Q: What does DFT (r2SCAN) give for La8NiRuRh2 [P2/m]?
A: The energy above hull is 43 meV/atom, the cohesive energy is 4.84 eV/atom, the states at Fermi level is 0.89 per eV per atom, the unenhanced Sommerfeld coefficient is 25.2 mJ/(mol K²) and the density is 6.27 g/cm³.

Q: What does DFT (r2SCAN) give for Ca6InGa2 [Immm]?
A: The energy above hull is 34 meV/atom, the cohesive energy is 2.69 eV/atom, the states at Fermi level is 0.73 per eV per atom, the unenhanced Sommerfeld coefficient is 15.48 mJ/(mol K²) and the density is 2.90 g/cm³.

Q: What does DFT (PBEsol) give for Co2HfSi2 [I4/mmm] (at 4 GPa)?
A: The lowest optical phonon at the zone centre (negative if imaginary) is 149.4 cm⁻¹, the mean linear thermal expansion coefficient at 300 K is 6.870 10⁻⁶/K, the mean Grüneisen parameter at 300 K is 1.660, the heat capacity at constant pressure at 300 K is 107.70 J/(mol K) and the entropy at 298.15 K is 118.60 J/(mol K).

Task: estimate the r²SCAN+rVV10 result for LiTcO4·3H2O [P6_3mc].
Answer: vibrational entropy (50 K) 20 J/(mol K), vibrational entropy (100 K) 66 J/(mol K), vibrational entropy (200 K) 159 J/(mol K), vibrational entropy (298 K) 237 J/(mol K), vibrational entropy (600 K) 412 J/(mol K) and vibrational entropy (1000 K) 562 J/(mol K)

Task: estimate the PBEsol+DMFT result for Mo2RuCo5 [Amm2].
Answer: electronic heat capacity coefficient γ 27.024 mJ/(mol K²)

Task: estimate the r²SCAN+rVV10 result for Y6GaAs2 [P-62m].
Answer: energy above hull 69 meV/atom, cohesive energy 4.84 eV/atom, states at Fermi level 0.59 per eV per atom, unenhanced Sommerfeld coefficient 12.60 mJ/(mol K²) and density 5.49 g/cm³

Task: estimate the r²SCAN+rVV10 result for K2US3 [C2/m].
Answer: energy above hull 0.0 meV/atom, cohesive energy 4.59 eV/atom, states at Fermi level 0.14 per eV per atom, unenhanced Sommerfeld coefficient 1.98 mJ/(mol K²), density 4.19 g/cm³ and formation energy with spin-orbit coupling -1.756 eV/atom

Q: What does r²SCAN+rVV10 give for Tl2MnUSe4 [P2/m]?
A: The energy above hull is 53 meV/atom, the cohesive energy is 4.08 eV/atom, the states at Fermi level is 0.22 per eV per atom, the unenhanced Sommerfeld coefficient is 4.16 mJ/(mol K²), the density is 7.74 g/cm³ and the formation energy with spin-orbit coupling is -0.922 eV/atom.

Q: What does DFT (r2SCAN) give for RaMgPb [P4/nmm]?
A: The energy above hull is 0.0 meV/atom, the cohesive energy is 2.55 eV/atom, the states at Fermi level is 0.08 per eV per atom, the unenhanced Sommerfeld coefficient is 0.60 mJ/(mol K²), the density is 7.00 g/cm³ and the formation energy with spin-orbit coupling is -0.576 eV/atom.

Task: estimate the DFT (r2SCAN) result for Sr2BN2Cl [Pnma].
Answer: vibrational entropy (50 K) 16.2 J/(mol K), vibrational entropy (100 K) 51.0 J/(mol K), vibrational entropy (200 K) 112.2 J/(mol K), vibrational entropy (298 K) 156.6 J/(mol K), vibrational entropy (600 K) 246.0 J/(mol K) and vibrational entropy (1000 K) 317.4 J/(mol K)

Q: What does PBEsol+DMFT give for Ti4CoAg [P4/mmm]?
A: The electronic heat capacity coefficient γ is 15.342 mJ/(mol K²).

Q: What does DFT (r2SCAN) give for CoRhGaAl [F-43m]?
A: The energy above hull is 39 meV/atom, the cohesive energy is 4.79 eV/atom, the states at Fermi level is 0.24 per eV per atom, the unenhanced Sommerfeld coefficient is 2.32 mJ/(mol K²) and the density is 8.50 g/cm³.

Q: What does PBEsol+DMFT give for δ3-molybdenum mononitride (MoN)?
A: The electronic heat capacity coefficient γ is 1.846 mJ/(mol K²).

Q: What does DFT (r2SCAN) give for strontium boride (SrB6) [Pm-3m]?
A: The vibrational entropy (50 K) is 4.2 J/(mol K), the vibrational entropy (100 K) is 16.8 J/(mol K), the vibrational entropy (200 K) is 46.9 J/(mol K), the vibrational entropy (298 K) is 77.7 J/(mol K), the vibrational entropy (600 K) is 161.0 J/(mol K) and the vibrational entropy (1000 K) is 238.7 J/(mol K).

Task: estimate the DFT (r2SCAN) result for FePS [Pmn2_1].
Answer: isochoric heat capacity (50 K) 3.3 J/(mol K), isochoric heat capacity (100 K) 19.8 J/(mol K), isochoric heat capacity (200 K) 49.2 J/(mol K), isochoric heat capacity (298 K) 61.2 J/(mol K), isochoric heat capacity (600 K) 71.1 J/(mol K) and isochoric heat capacity (1000 K) 73.5 J/(mol K)

Task: estimate the r²SCAN+rVV10 result for AgIn5Se8 [P-42m].
Answer: isochoric heat capacity (50 K) 150 J/(mol K), isochoric heat capacity (100 K) 255 J/(mol K), isochoric heat capacity (200 K) 319 J/(mol K), isochoric heat capacity (298 K) 335 J/(mol K), isochoric heat capacity (600 K) 346 J/(mol K) and isochoric heat capacity (1000 K) 347 J/(mol K)